Calculated properties

MnIn$_{2}$Zr$_{2}$S$_{6}$ (manganese indium zirconium sulfide) (space group C2/m), (10$\bar{1}$) facet, terminated by 3 S over MnIn$_{2}$Zr$_{2}$ by DFT-r2SCAN -> surface formation energy 0.37 J m⁻²